{"compound": "Na(110) on Mo-ended Mo3Si(110) (A15 structure)", "method": "r²SCAN+rVV10", "interface separation energy [J/m2]": 1.47, "adhesion energy W_ad (capped at twice the metal's surface energy) [J/m2]": 0.53, "Young contact angle θ_Y [°]": 0, "interfacial distance [Å]": 2.11}
{"compound": "aluminium diboride-structured ScB2(10−11)–RuAl(110) interface", "method": "r²SCAN+rVV10", "interface separation energy [J/m2]": 3.70, "adhesion energy W_ad (capped at twice the metal's surface energy) [J/m2]": 3.70, "Young contact angle θ_Y [°]": 68, "interfacial distance [Å]": 1.87}
{"compound": "ScNiSb(100) on a SnO(001) substrate", "method": "r²SCAN+rVV10", "work of separation per unit area [J/m2]": 0.98, "shortest film–substrate distance [Å]": 2.52, "interface dipole Δ [eV]": -0.11}
{"compound": "cubic GeTe(100) on a Li2PdO2(001) substrate", "method": "r²SCAN+rVV10", "work of separation per unit area [J/m2]": 0.424, "shortest film–substrate distance [Å]": 3.03, "interface dipole Δ [eV]": 0.349}